{"formula": "monoclinic C4 Nb5 Ti1", "sg": "C2/m, No. 12", "xc": "PBEsol+DMFT at 600 K with a fixed double counting", "spectral weight on magnetic ions normalised to the total at the poorer edge of the DMFT energy gap, assigned 0 if there is no gap or a broad band sets it [%]": 0.00, "electronic heat capacity coefficient by DMFT [mJ/(mol K²)]": 12}
{"formula": "tetragonal Co11 Cr4 H15", "sg": "I4/m, No. 87", "case": "double counting: fixed, bands: pbesol, kelvin: 600", "xc": "PBEsol+DMFT at 600 K with a fixed double counting", "spectral weight on magnetic ions normalised to the total at the poorer edge of the DMFT energy gap, assigned 0 if there is no gap or a broad band sets it [%]": 0.00, "electronic heat capacity coefficient by DMFT [mJ/(mol K²)]": 144}
{"formula": "triclinic Ni6 Pt5", "sg": "P1, No. 1", "xc": "PBEsol+DMFT at 600 K with a fixed double counting", "spectral weight on magnetic ions normalised to the total at the poorer edge of the DMFT energy gap, assigned 0 if there is no gap or a broad band sets it [%]": 0.00, "electronic heat capacity coefficient by DMFT [mJ/(mol K²)]": 98}
{"formula": "hexagonal Ti2 Zr1", "sg": "P6/mmm, No. 191", "xc": "PBEsol+DMFT at 600 K with a fixed double counting", "spectral weight on magnetic ions normalised to the total at the poorer edge of the DMFT energy gap, assigned 0 if there is no gap or a broad band sets it [%]": 0.00, "electronic heat capacity coefficient by DMFT [mJ/(mol K²)]": 9.45}
{"formula": "tetragonal Nb1 Ti8", "sg": "I4/mmm, No. 139", "xc": "PBEsol+DMFT at 600 K with a fixed double counting", "spectral weight on magnetic ions normalised to the total at the poorer edge of the DMFT energy gap, assigned 0 if there is no gap or a broad band sets it [%]": 0.00, "electronic heat capacity coefficient by DMFT [mJ/(mol K²)]": 43.74}
{"formula": "tetragonal B2 Co1 Nb2", "sg": "P4/mbm, No. 127", "xc": "PBEsol+DMFT at 600 K with a fixed double counting", "spectral weight on magnetic ions normalised to the total at the poorer edge of the DMFT energy gap, assigned 0 if there is no gap or a broad band sets it [%]": 0.00, "electronic heat capacity coefficient by DMFT [mJ/(mol K²)]": 59.65}
{"formula": "rhombohedral Fe3 Mn1 Si4", "sg": "R3, No. 146", "case": "double counting: fixed, bands: r2scan, kelvin: 600", "xc": "r2SCAN+DMFT at 600 K with a fixed double counting", "spectral weight on magnetic ions normalised to the total at the poorer edge of the DMFT energy gap, assigned 0 if there is no gap or a broad band sets it [%]": 0.00, "electronic heat capacity coefficient by DMFT [mJ/(mol K²)]": 17.6}
{"formula": "LiIrSn4", "sg": "I4/mcm", "xc": "PBEsol+DMFT at 600 K with a fixed double counting", "spectral weight on magnetic ions normalised to the total at the poorer edge of the DMFT energy gap, assigned 0 if there is no gap or a broad band sets it [%]": 0.00, "electronic heat capacity coefficient by DMFT [mJ/(mol K²)]": 3.90}
{"formula": "Mn5NiSi6", "sg": "P3", "case": "double counting: fixed, bands: r2scan, kelvin: 600", "xc": "r2SCAN+DMFT at 600 K with a fixed double counting", "spectral weight on magnetic ions normalised to the total at the poorer edge of the DMFT energy gap, assigned 0 if there is no gap or a broad band sets it [%]": 0.00, "electronic heat capacity coefficient by DMFT [mJ/(mol K²)]": 56}
{"formula": "orthorhombic B4 Co4 La1 Th1", "sg": "F222, No. 22", "xc": "r2SCAN+DMFT at 600 K with a fixed double counting", "spectral weight on magnetic ions normalised to the total at the poorer edge of the DMFT energy gap, assigned 0 if there is no gap or a broad band sets it [%]": 0.00, "electronic heat capacity coefficient by DMFT [mJ/(mol K²)]": 11}
{"formula": "hexagonal Mn3 Ti1 V1 Zr1", "sg": "P63mc, No. 186", "case": "double counting: fixed, bands: pbesol, kelvin: 600", "xc": "PBEsol+DMFT at 600 K with a fixed double counting", "spectral weight on magnetic ions normalised to the total at the poorer edge of the DMFT energy gap, assigned 0 if there is no gap or a broad band sets it [%]": 0.00, "electronic heat capacity coefficient by DMFT [mJ/(mol K²)]": 39.0}
{"formula": "HfCoGa5", "sg": "P4/mmm", "xc": "PBEsol+DMFT at 600 K with a fixed double counting", "spectral weight on magnetic ions normalised to the total at the poorer edge of the DMFT energy gap, assigned 0 if there is no gap or a broad band sets it [%]": 0.00, "electronic heat capacity coefficient by DMFT [mJ/(mol K²)]": 6.09}
{"formula": "BaNi2Cu3", "sg": "P6/mmm", "case": "double counting: fixed, bands: pbesol, kelvin: 600", "xc": "PBEsol+DMFT at 600 K with a fixed double counting", "spectral weight on magnetic ions normalised to the total at the poorer edge of the DMFT energy gap, assigned 0 if there is no gap or a broad band sets it [%]": 0.00, "electronic heat capacity coefficient by DMFT [mJ/(mol K²)]": 7.08}
{"formula": "C15b Laves phase CaMgNi4", "xc": "r2SCAN+DMFT at 600 K with a fixed double counting", "spectral weight on magnetic ions normalised to the total at the poorer edge of the DMFT energy gap, assigned 0 if there is no gap or a broad band sets it [%]": 0.00, "electronic heat capacity coefficient by DMFT [mJ/(mol K²)]": 23.04}
{"formula": "cubic Ni1 Ti2", "sg": "Fd-3m, No. 227", "xc": "r2SCAN+DMFT at 600 K with a fixed double counting", "spectral weight on magnetic ions normalised to the total at the poorer edge of the DMFT energy gap, assigned 0 if there is no gap or a broad band sets it [%]": 0.00, "electronic heat capacity coefficient by DMFT [mJ/(mol K²)]": 11.49}
{"formula": "orthorhombic C1 Cr1 V1", "sg": "P21212, No. 18", "xc": "PBEsol+DMFT at 600 K with a fixed double counting", "spectral weight on magnetic ions normalised to the total at the poorer edge of the DMFT energy gap, assigned 0 if there is no gap or a broad band sets it [%]": 0.00, "electronic heat capacity coefficient by DMFT [mJ/(mol K²)]": 5.58}
{"formula": "Ti8Fe16AlSi7", "sg": "Fm-3m", "case": "double counting: fixed, bands: r2scan, kelvin: 600", "xc": "r2SCAN+DMFT at 600 K with a fixed double counting", "spectral weight on magnetic ions normalised to the total at the poorer edge of the DMFT energy gap, assigned 0 if there is no gap or a broad band sets it [%]": 0.00, "electronic heat capacity coefficient by DMFT [mJ/(mol K²)]": 29}
{"formula": "312 MAX phase Ti3GeC2", "xc": "r2SCAN+DMFT at 600 K with a fixed double counting", "spectral weight on magnetic ions normalised to the total at the poorer edge of the DMFT energy gap, assigned 0 if there is no gap or a broad band sets it [%]": 0.00, "electronic heat capacity coefficient by DMFT [mJ/(mol K²)]": 4.98, "observed": "Sommerfeld coefficient = 6.42 mJ/(mol K²) (MAX phase, low-temperature heat capacity)"}
{"formula": "tetragonal Mn2 Ti3", "sg": "I4/mmm, No. 139", "case": "double counting: fixed, bands: r2scan, kelvin: 600", "xc": "r2SCAN+DMFT at 600 K with a fixed double counting", "spectral weight on magnetic ions normalised to the total at the poorer edge of the DMFT energy gap, assigned 0 if there is no gap or a broad band sets it [%]": 0.00, "electronic heat capacity coefficient by DMFT [mJ/(mol K²)]": 15}
{"formula": "tetragonal Te2 Ti3", "sg": "I4/mmm, No. 139", "xc": "r2SCAN+DMFT at 600 K with a fixed double counting", "spectral weight on magnetic ions normalised to the total at the poorer edge of the DMFT energy gap, assigned 0 if there is no gap or a broad band sets it [%]": 0.00, "electronic heat capacity coefficient by DMFT [mJ/(mol K²)]": 9.0}
{"formula": "cubic Ni5 Sc1", "sg": "F-43m, No. 216", "case": "double counting: fixed, bands: r2scan, kelvin: 600", "xc": "r2SCAN+DMFT at 600 K with a fixed double counting", "spectral weight on magnetic ions normalised to the total at the poorer edge of the DMFT energy gap, assigned 0 if there is no gap or a broad band sets it [%]": 0.00, "electronic heat capacity coefficient by DMFT [mJ/(mol K²)]": 29.22}
{"formula": "orthorhombic Co1 Ge2 Zr1", "sg": "Pbam, No. 55", "case": "double counting: fixed, bands: r2scan, kelvin: 600", "xc": "r2SCAN+DMFT at 600 K with a fixed double counting", "spectral weight on magnetic ions normalised to the total at the poorer edge of the DMFT energy gap, assigned 0 if there is no gap or a broad band sets it [%]": 0.00, "electronic heat capacity coefficient by DMFT [mJ/(mol K²)]": 10.28}
{"formula": "cubic C4 Hf3 Ti1", "sg": "Pm-3m, No. 221", "xc": "r2SCAN+DMFT at 600 K with a fixed double counting", "spectral weight on magnetic ions normalised to the total at the poorer edge of the DMFT energy gap, assigned 0 if there is no gap or a broad band sets it [%]": 0.00, "electronic heat capacity coefficient by DMFT [mJ/(mol K²)]": 2.216}
{"formula": "tetragonal C2 Hf3 V2", "sg": "I4/mmm, No. 139", "case": "double counting: fixed, bands: pbesol, kelvin: 600", "xc": "PBEsol+DMFT at 600 K with a fixed double counting", "spectral weight on magnetic ions normalised to the total at the poorer edge of the DMFT energy gap, assigned 0 if there is no gap or a broad band sets it [%]": 0.00, "electronic heat capacity coefficient by DMFT [mJ/(mol K²)]": 25.2}